Calculated properties

| Formula | Symmetry | Method | Result |
|---|---|---|---|
| Cs₂Pb₂O₃ | R-3m, #166 | LDA | unit-cell volume (hexagonal axes) 527.6 Å³; number of atoms in the cell 21; volume per atom 25.13 Å³ |
| ordered Si₀.₅Ge₀.₅ | P-6m2, #187 | r2SCAN | cell volume (4 atoms) 85.28 Å³; volume per atom 21.32 Å³ |
| LiMg2Sc2AsS4 | C2/m | r2SCAN+rVV10 | unit cell volume (Z = 2) 367.8 Å³; volume per atom 18.39 Å³ |
| MnPdCoPt₅ | Pmm2, #25 | PW91 | unit-cell volume 118.9 Å³; number of atoms in the cell 8 |
| ordered Nb₀.₂₅Ta₀.₇₅Si | Pmm2, #25 | PET-OMat-S (machine-learned potential) | volume of the unit cell 129.1 Å³; number of atoms in the cell 8 |
| Sc₃MgCd₄ | P4/mmm, #123 | r2SCAN | volume of the unit cell 172.2 Å³; number of atoms in the cell 8 |
| Mg₄S₂SeTe | C2/m, #12 | PBEsol | cell volume V 322.4 Å³; number of formula units Z 2 |
| NaLiZnSe₂ | Cm, #8 | PBEsol | unit-cell volume 205.6 Å³; number of atoms in the cell 10; volume per atom 20.56 Å³ |
| LaPtSiN | P4/nmm, #129 | HISS | unit cell volume 130.9 Å³; number of atoms in the cell 8; volume per atom 16.37 Å³ |
| ordered Ba₃La₂Ti₂Ta₀.₂₅Nb₁.₇₅O₁₅ | P3m1, #156 | r2SCAN | volume of the unit cell 1289 Å³; number of atoms in the cell 96; volume per atom 13.43 Å³ |
| BaMn2F6 | P-31m | r2SCAN+U | unit-cell volume 150.5 Å³; number of formula units Z 1 |
| zinc metasilicate | Pnma, #62 | rigid-ion Morse (force field) | unit-cell volume 171.3 Å³; number of formula units Z 4 |
| MgZn₂S₂Se | P3m1, #156 | PBEsol | unit-cell volume 128.1 Å³; number of atoms in the cell 6; volume per atom 21.36 Å³ |
| SnSiGe₂ | P-4m2, #115 | LDA | conventional cell volume 97.51 Å³; number of formula units Z 1 |
| ordered CdSe₀.₇₅S₀.₂₅ | Cm, #8 | SCAN | volume of the conventional unit cell (16 atoms) 442.5 Å³ |
| W₃BC₄ | R3m, #160 | PBE | unit cell volume (hexagonal axes) 234.0 Å³; number of formula units Z 3 |